According to r²SCAN with HSE06's shift, amorphous Al77B23 oxide (remark: a learned potential made the glass) has a theoretical Tauc gap of 6.013 eV and a refractive index at 633 nm of 1.631.
At the r²SCAN with HSE06's shift level, amorphous Ta73Y27 oxide (remark: a learned potential made the glass) shows a theoretical Tauc gap of 4.858 eV and a refractive index at 633 nm of 2.066.
According to r²SCAN with HSE06's shift, a-Al0.54Na0.25P0.11Si0.1O1.41 (remark: a learned potential made the glass) has a theoretical Tauc gap of 5.746 eV and a refractive index at 633 nm of 1.555.
According to r²SCAN with HSE06's shift, amorphous Zr50Bi32Ti18 oxide (remark: a learned potential made the glass) has a theoretical Tauc gap of 3.68 eV and a refractive index at 633 nm of 2.290.
According to r²SCAN with HSE06's shift, a-Si0.95Li0.05O1.93 (remark: a learned potential made the glass) has a theoretical Tauc gap of 7.723 eV and a refractive index at 633 nm of 1.474.
At the r²SCAN with HSE06's shift level, amorphous Si75Al25 oxynitride with 5% N (remark: a learned potential made the glass) shows a theoretical Tauc gap of 6.258 eV and a refractive index at 633 nm of 1.536.
According to r²SCAN with HSE06's shift, a-S0.38Sb0.33As0.29 (remark: a learned potential made the glass; this method failed a lab check: Tauc gap, between like materials) has a theoretical Tauc gap of 1.100 eV.
According to r²SCAN with HSE06's shift, a-Si0.58Ge0.3Zr0.12Ox (remark: a learned potential made the glass) has a theoretical Tauc gap of 6.065 eV and a refractive index at 633 nm of 1.575.
According to r²SCAN with HSE06's shift, a-B0.62Si0.38O1.69 (remark: a learned potential made the glass) has a theoretical Tauc gap of 8.036 eV and a refractive index at 633 nm of 1.480.